Simulation summary

## C15 ZrV$_{2}$ (Fd$\bar{3}$m)
PET-OMat-S (machine-learned potential) results
conventional cell volume: 396.8 Å³
number of atoms in the cell: 24

## Lu$_{7}$RhGe$_{4}$O$_{20}$ (P1)
r2SCAN results
conventional cell volume: 418.2 Å³
number of formula units Z: 1

## CuCrTeO6 (P42nm)
r2SCAN+U results
conventional cell volume (Z = 2): 185.8 Å³

## BiSnNb$_{2}$S$_{4}$ (R$\bar{3}$m)
r2SCAN+rVV10 results
conventional cell volume (hexagonal axes, Z = 6): 1024 Å³

## scandium aluminate perovskite
r2SCANh results
conventional cell volume (Z = 4): 184.4 Å³
volume per atom: 9.220 Å³

## FeSe (iron(II) selenide) (Cmme)
rev-vdW-DF2 results
conventional cell volume (8 atoms): 146.7 Å³
volume per atom: 18.34 Å³

## Ta2NbCN2 (Amm2)
PBE results
conventional cell volume (12 atoms): 141.0 Å³

## VCrMo2C2N2 (P-3m1)
MACE-MPA-0 (machine-learned potential) results
conventional cell volume (Z = 2): 151.6 Å³
volume per atom: 9.473 Å³